Simulation summary

## amorphous La49Ti23Zr16Hf12 oxide
r2SCAN+rVV10 results
remark: a learned potential made the glass
Cahill-Pohl lower limit to the thermal conductivity at 300 K: 0.86 W/(m K)
Cahill minimum lattice thermal conductivity κ$_{min}$ at high temperature: 0.96 W/(m K)
longitudinal sound speed c$_L$: 5.06 km s⁻¹
S-wave velocity: 2.54 km s⁻¹

## SrNi4Sn2 (I4/mcm)
DFT (r2SCAN) results
second-order elastic constant C$_{11}$: 170 GPa
second-order elastic constant C$_{12}$: 66.8 GPa
second-order elastic constant C$_{13}$: 81.1 GPa
second-order elastic constant C$_{33}$: 210 GPa
second-order elastic constant C$_{44}$: 41.3 GPa
second-order elastic constant C$_{66}$: 17.5 GPa

## Sc4SeS5 (C2/m), F on Se's site
hybrid DFT (HSE06) results
(1+/0) level relative to the valence band maximum: 0.97 eV
(1+/0) level's depth below the conduction band minimum: 0.02 eV

## IrSi$_2$Zr$_2$ (P4/mbm)
DFT (r2SCAN) results
superconducting pairing gap: 0.018 meV
London magnetic penetration depth: 100 nm
ξ: 2300 nm
Sommerfeld constant γ including the electron-phonon factor (1 + λ): 7.4 mJ/(K² mol of formula units)
Fermi-level density of states g(E$_F$) summed over spin: 0.46 per eV per atom
unscreened plasma energy ħω_pl: 2.3 eV